Computed values

At the DFT (r2SCAN) level, C15 TaV2 (space group Fd-3m) (at 2 GPa) (remark: doubtful) shows an electrical resistivity at 300 K of 110 micro-ohm cm.